Calculated properties

| Compound | Space group | Theory | Result |
|---|---|---|---|
| indium aluminum nitride InAl<sub>3</sub>N<sub>4</sub> | Pmm2 | LDA | unit cell volume 90.21 Å³; number of atoms in the cell 8; volume per atom 11.28 Å³ |
| LaZn intermetallic | Pm-3m | LDA | volume of the conventional unit cell 48.34 Å³; number of formula units Z 1; volume per atom 24.17 Å³ |
| lithium manganese arsenide Li<sub>3</sub>Mn<sub>6</sub>As<sub>5</sub> | Imm2 | r²SCAN | unit cell volume 543.5 Å³; number of formula units Z 2; volume per atom 19.41 Å³ |
| NiAgAl<sub>2</sub> intermetallic | Fm-3m | PBEsol | unit-cell volume (Z = 4) 219.9 Å³ |
| titanium chloride TiCl<sub>2</sub> | Cm | HSE06+D3 | unit-cell volume 114.3 Å³; number of formula units Z 2 |
| potassium sodium oxide KNa<sub>7</sub>O<sub>4</sub> | Imm2 | r²SCAN | cell volume 415.3 Å³; number of formula units Z 2 |
| B1 F5 Mg1 | C2/c | r²SCAN | unit cell volume (28 atoms) 325.4 Å³ |
| barium silver indium oxide Ba<sub>2</sub>AgIn<sub>2</sub>O<sub>6</sub> | C2/m | r²SCAN | volume of the conventional unit cell 441.0 Å³; number of formula units Z 2 |
| scandium hafnium nitride ScHfN<sub>2</sub> | P4/nmm | r²SCAN | cell volume 91.60 Å³; number of formula units Z 2; volume per atom 11.45 Å³ |
| MgZrIrIn intermetallic | F-43m | SevenNet-0 (machine-learned potential) | volume of the unit cell (16 atoms) 297.3 Å³ |
| K2Mg3SiP4 | Ibam | HSE06 | unit cell volume (Z = 4) 983.2 Å³ |
| Ca1 O6 Te1 Ti1 | P312 | r²SCAN | cell volume 115.5 Å³; number of formula units Z 1 |